{"compound": "BaSrAuZn", "space_group": "R3m, No. 160", "method": "r²SCAN+D3(BJ)-ATM", "volume of the conventional unit cell (hexagonal axes) [Å³]": 438.5, "number of formula units Z": 3}
{"compound": "Ti3Mo2Co", "space_group": "P4/mmm", "method": "DFT-PBEsol", "volume of the conventional unit cell (Z = 1) [Å³]": 86.62, "volume per atom [Å³]": 14.44}
{"compound": "Zn2CoMnO4", "space_group": "P3m1", "method": "r²SCAN+U", "volume of the conventional unit cell [Å³]": 97.68, "number of formula units Z": 1}
{"compound": "SnSi2C3", "space_group": "P3m1, No. 156", "method": "r²SCAN+rVV10", "cell volume V (Z = 1) [Å³]": 75.57}
{"compound": "NbW2S4Se2", "space_group": "P-3m1, No. 164", "method": "r²SCAN+rVV10", "cell volume V (9 atoms) [Å³]": 174.4}
{"compound": "Co2CuSn", "space_group": "P4/mmm", "method": "DFT-PBEsol", "unit cell volume (4 atoms) [Å³]": 50.59, "volume per atom [Å³]": 12.65}
{"compound": "In2Al2SbAs3", "space_group": "P3m1", "method": "DFT-PBEsol", "volume of the conventional unit cell (8 atoms) [Å³]": 216.1}
{"compound": "Zr6CuAl", "space_group": "I4/mmm", "method": "DFT (r2SCAN)", "cell volume [Å³]": 336.5, "number of formula units Z": 2}
{"compound": "CsSc(SeO3)2", "space_group": "P63", "method": "r²SCAN+rVV10", "unit-cell volume (Z = 2) [Å³]": 337.8, "volume per atom [Å³]": 16.89}
{"compound": "CoSnSb2", "space_group": "R3m, No. 160", "method": "PET-OMat-S (machine-learned potential)", "unit cell volume (hexagonal axes) [Å³]": 345.2, "number of formula units Z": 3}
{"compound": "LuHfZr2N", "space_group": "P4/mmm, No. 123", "method": "DFT-PBEsol", "volume of the unit cell (Z = 1) [Å³]": 93.56}
{"compound": "LaRhGe3", "space_group": "Fmm2, No. 42", "method": "DFT (r2SCAN)", "unit cell volume [Å³]": 396.9, "number of formula units Z": 4}
{"compound": "PtCoGeSi", "space_group": "Pmn2_1, No. 31", "method": "DFT-PBEsol", "cell volume V (Z = 2) [Å³]": 110.6}
{"compound": "chalcopyrite CuGaSe2", "method": "PBE+D3(BJ)", "volume of the conventional unit cell [Å³]": 346.6, "number of formula units Z": 4}
{"compound": "TiNbCo4", "space_group": "R-3m, No. 166", "method": "DFT (r2SCAN)", "unit cell volume (hexagonal axes) [Å³]": 436.5, "number of atoms in the cell": 36}
{"compound": "Zn2NBr", "space_group": "Pnma, No. 62", "method": "hybrid DFT (HSE06)", "unit-cell volume (16 atoms) [Å³]": 294.4, "volume per atom [Å³]": 18.40}
{"compound": "MnCo5Ga6", "space_group": "Cmmm, No. 65", "method": "PET-OMat-S (machine-learned potential)", "cell volume V (Z = 2) [Å³]": 291.5}
{"compound": "CuPt-ordered Ga2AsSb", "method": "PET-OMAD-S (machine-learned potential)", "unit cell volume (hexagonal axes) [Å³]": 307.0, "number of formula units Z": 3, "volume per atom [Å³]": 25.58}
{"compound": "TlAlO2", "space_group": "R32, No. 155", "method": "DFT (r2SCAN)", "conventional cell volume (hexagonal axes) [Å³]": 356.4, "number of formula units Z": 6, "volume per atom [Å³]": 14.85}
{"compound": "AlN", "method": "SevenNet-0 (machine-learned potential)", "volume of the unit cell [Å³]": 42.48, "number of formula units Z": 2, "volume per atom [Å³]": 10.62}
{"compound": "RuCoNiGe6", "space_group": "P3m1", "method": "DFT-PBE", "unit cell volume (Z = 1) [Å³]": 147.4}
{"compound": "InGaPSb", "space_group": "P3m1, No. 156", "method": "DFT-PBEsol", "volume of the conventional unit cell [Å³]": 107.9, "number of formula units Z": 1}
{"compound": "GeSi7", "space_group": "R3, No. 146", "method": "GFN1-xTB (tight binding)", "unit cell volume (hexagonal axes, 24 atoms) [Å³]": 491.5, "volume per atom [Å³]": 20.48}
{"compound": "Rb2Mn3S4", "space_group": "Ibam, No. 72", "method": "DFT (r2SCAN)", "unit cell volume (Z = 4) [Å³]": 889.2}